First-principles data

β-divanadium pentoxide by r2SCAN+U+rVV10 => ρ 3.87 g/cm3, E_compound − E_competing phases 9 meV atom⁻¹ [experiment: V2O5 (rhombic, Pmmn): density 3.357 g/cm³ (291 K)]